Computed values

r2SCAN meta-GGA predicts that FeRuAg2O8 in I-4 has a volume of the unit cell of 292.8 Å³ and a number of atoms in the cell of 24.

HSE06 hybrid DFT gives ScMoN3 in Ama2 a conventional cell volume of 259.3 Å³ and a number of formula units Z of 4.

DFT (PBEsol) predicts that Ti2HgIBr3 in Cm has a unit cell volume of 397.3 Å³ and a number of atoms in the cell of 14.

HSE03 predicts that Ag5Al2 in I4/mmm has a conventional cell volume of 235.7 Å³, a number of atoms in the cell of 14 and a volume per atom of 16.84 Å³.

r2SCAN meta-GGA predicts that Rb4AuI3 in I4/mmm has a unit cell volume of 781.6 Å³ and a number of formula units Z of 2.

r2SCAN meta-GGA gives Fe2Co2Pd5Au3 in Cm a unit cell volume (24 atoms) of 353.4 Å³.

r2SCAN meta-GGA predicts that W2NiPt in Pmm2 has a volume of the unit cell (Z = 1) of 57.36 Å³.

HSEsol gives KTO (KTaO3) in Pm-3m a volume of the conventional unit cell (Z = 1) of 62.11 Å³ and a volume per atom of 12.42 Å³.

DFT-LDA gives Au3Zn in P4/mmm a cell volume (4 atoms) of 62.19 Å³.

DFT (PBEsol) predicts that LiAlSnSe4 in Imma has a cell volume V (28 atoms) of 640.1 Å³.

r2SCAN+rVV10 predicts that TlGdTe2 in R-3m has a unit cell volume (hexagonal axes) of 415.2 Å³, a number of formula units Z of 3 and a volume per atom of 34.60 Å³.

HSE06 hybrid DFT predicts that Pd3Pt3Ag2 in C2/m has a cell volume of 247.7 Å³, a number of atoms in the cell of 16 and a volume per atom of 15.48 Å³.

r2SCAN+D3(BJ) predicts that In2AsP in P-4m2 has a unit cell volume (4 atoms) of 106.8 Å³.

r2SCAN meta-GGA gives BaLaAuSi3 in Fmmm a cell volume V of 1159 Å³, a number of atoms in the cell of 48 and a volume per atom of 24.15 Å³.

r2SCAN+rVV10 gives LiTiPdGa in F-43m a cell volume V (Z = 4) of 224.8 Å³ and a volume per atom of 14.05 Å³.

vdW-DF2 predicts that TiTe2 in P63/mmc has a cell volume V of 189.4 Å³, a number of formula units Z of 2 and a volume per atom of 31.57 Å³.